r2SCAN+rVV10 predicts that CoSi2(111) grown on AlN(0001)A, coincidence cell 3 has a shortest interfacial contact distance of 1.84 Å and an interface dipole of 2.23 eV.
r2SCAN+rVV10 gives Cu(110) grown on Y3Al5O12(110) a shortest interfacial contact distance of 1.87 Å.
r2SCAN+rVV10 gives Cu3TaS4(100) grown on SrBi2Ta2O9(100) a shortest interfacial contact distance of 2.01 Å.
r2SCAN+rVV10 gives P63/mmc Ti(0001) on Fd-3m Si(111) a shortest interfacial contact distance of 2.51 Å and an interface dipole of 0.180 eV.
r2SCAN+rVV10 predicts that MnPt(110) grown on hexagonal ZnS(10-10) [4H polytype] has a shortest interfacial contact distance of 2.48 Å and an interface dipole of -0.44 eV.
r2SCAN+rVV10 gives Y2C3(110) grown on PbTe(110) a shortest interfacial contact distance of 2.54 Å and an interface dipole of -0.864 eV.
r2SCAN+rVV10 predicts that rhombohedral Al2O3(01-12) grown on SiO2(001) (I-42d) has a shortest interfacial contact distance of 1.68 Å and an interface dipole of -2.17 eV.
r2SCAN+rVV10 gives C2/m TaAs2(100) on P63/mmc MoS2(0001) a shortest interfacial contact distance of 2.78 Å and an interface dipole of 0.310 eV.
r2SCAN+rVV10 gives trigonal SiO2(01-11) grown on GaPO4(10-12) a shortest interfacial contact distance of 1.55 Å.
r2SCAN+rVV10 predicts that Pm-3m YMg(100) on Fm-3m LiBr(100) has a shortest interfacial contact distance of 2.88 Å and an interface dipole of 0.27 eV.
r2SCAN+rVV10 gives Mo2N(001) grown on BaSe3(100) a shortest interfacial contact distance of 2.61 Å and an interface dipole of -1.39 eV.
r2SCAN+rVV10 predicts that LaMg2(100) grown on AlGaN2(010) [wurtzite (10-10)] has a shortest interfacial contact distance of 2.07 Å and an interface dipole of -1.81 eV.
r2SCAN+rVV10 gives GdSb(100) grown on ZrS2(0001) a shortest interfacial contact distance of 2.91 Å and an interface dipole of -1.29 eV.
r2SCAN+rVV10 predicts that YB6(111) grown on HfSe2(0001) has a shortest interfacial contact distance of 2.71 Å and an interface dipole of -0.80 eV.
r2SCAN+rVV10 gives VN(100) grown on SrMg2Sb2(0001) a shortest interfacial contact distance of 2.16 Å and an interface dipole of 0.146 eV.
r2SCAN+rVV10 gives Fd-3m C(111) on Pnma BaSi2O5(100) a shortest interfacial contact distance of 3.09 Å.